Formula, Symmetry, Functional, Result
Ag2MgO4, No. 88, r²SCAN, electron DOS effective mass 2.1 mₑ; Nc at 300 K 7.4e+19 cm⁻³; energy of the next conduction band above the lowest one 0.69 eV; hole effective mass mh* 5.6 mₑ; density of states effective mass of holes 12 mₑ; effective valence band density of states (300 K) 1.1e+21 cm⁻³
O12ReSc6, No. 148, r²SCAN, electron DOS effective mass 11 mₑ; Nc at 300 K 8.7e+20 cm⁻³; energy separation to the next conduction band of the same spin 0.00 eV; hole effective mass mh* 43 mₑ; density of states effective mass of holes 22 mₑ; effective valence band density of states (300 K) 2.6e+21 cm⁻³